formula & space group & theory & constant-volume heat capacity (Cv, 50 K) [J/(mol K)] & constant-volume heat capacity (Cv, 100 K) [J/(mol K)] & constant-volume heat capacity (Cv, 200 K) [J/(mol K)] & constant-volume heat capacity (Cv, 298 K) [J/(mol K)] & constant-volume heat capacity (Cv, 600 K) [J/(mol K)] & constant-volume heat capacity (Cv, 1000 K) [J/(mol K)] \\
\hline
Al4CoLa & Pmma & DFT-r2SCAN & 24.0 & 70.2 & 118.2 & 133.8 & 145.2 & 148.2 \\
W2Sr3O9 & C2/c & DFT-r2SCAN & 62 & 139 & 227 & 273 & 323 & 339 \\
ordered In0.875Al0.125Sb & F-43m & r2SCAN+rVV10 & 22.0 & 37.0 & 45.8 & 48.0 & 49.4 & 49.8 \\
Ni4CaO8 & R-3m & r2SCAN+U & 18 & 62 & 161 & 226 & 294 & 313 \\
MgSb2O4 & P4_2/mbc & DFT-r2SCAN & 28.0 & 60.9 & 109.2 & 135.8 & 162.4 & 170.1 \\
C15b Laves phase Ni4MgCa & - & DFT-r2SCAN & 28.8 & 85.2 & 127.8 & 139.2 & 147.0 & 148.8 \\
BaGeP2 & I-42d & r2SCAN+rVV10 & 32.4 & 58.8 & 83.2 & 91.2 & 97.6 & 98.8 \\
NdVO3 & P-1 & r2SCAN+U & 14.0 & 38.5 & 78.0 & 98.0 & 117.0 & 121.5 \\
CrNaSe2 & R-3m & DFT-r2SCAN & 26.0 & 63.2 & 88.0 & 94.0 & 98.4 & 99.2 \\
Th2FeS5 & C2/c & DFT-r2SCAN & 53.6 & 116.0 & 169.6 & 184.8 & 196.0 & 198.4 \\
RhScSi & Pnma & DFT-r2SCAN & 11.7 & 36.0 & 59.4 & 66.9 & 72.6 & 74.1 \\
Lu2BaO4 & Pnma & DFT-r2SCAN & 32.9 & 74.2 & 125.3 & 147.7 & 167.3 & 171.5 \\